DFT results

Crystal & Symmetry & Theory & Result \\
\hline
PdSc$_{7}$Br$_{12}$ & R$\bar{3}$ & r2SCAN+rVV10 & nearest neighbours (Pd–Sc) 2.54 Å; nearest neighbours (Sc–Br) 2.72 Å \\
PbAl$_{2}$Si$_{2}$O$_{8}$ & C2/c & r2SCAN & nearest neighbours (Si–O) 1.60 Å; nearest neighbours (Al–O) 1.72 Å; nearest neighbours (Pb–O) 2.48 Å \\
BaAg$_{6}$Zn$_{2}$ & P4/mmm & r2SCAN & nearest neighbours (Zn–Zn) 2.67 Å; nearest neighbours (Ag–Zn) 2.68 Å; nearest neighbours (Ag–Ag) 2.83 Å; nearest neighbours (Ba–Ag) 3.53 Å \\
SrFeZnGa$_{2}$ & P4/mmm & r2SCAN & nearest neighbours (Fe–Ga) 2.32 Å; nearest neighbours (Fe–Zn) 2.38 Å; nearest neighbours (Sr–Zn) 3.27 Å \\
PrSmCl$_{3}$ & C2/m & r2SCAN+rVV10 & nearest neighbours (Sm–Cl) 2.80 Å; nearest neighbours (Pr–Cl) 2.81 Å \\
triclinic strontium manganese aluminum sulfide (Sr2MnAlS5) & #1 & r2SCAN & nearest neighbours (Al–S) 2.19 Å; nearest neighbours (Mn–S) 2.33 Å; nearest neighbours (Sr–S) 2.93 Å \\
KNa$_{2}$P$_{3}$O$_{6}$N$_{3}$H$_{3}$·2H$_{2}$O & P$\bar{1}$ & r2SCAN & nearest neighbours (O–H) 0.97 Å; nearest neighbours (N–H) 1.02 Å; nearest neighbours (P–O) 1.50 Å; nearest neighbours (Na–O) 2.31 Å; nearest neighbours (K–O) 2.71 Å \\
C$_{4}$H$_{7}$N$_{2}$O$_{3}$PZn & P2$_{1}$2$_{1}$2$_{1}$ & r2SCAN+rVV10 & nearest neighbours (C–H) 1.08 Å; nearest neighbours (C–N) 1.33 Å; nearest neighbours (P–H) 1.41 Å; nearest neighbours (P–O) 1.53 Å; nearest neighbours (Zn–O) 1.93 Å \\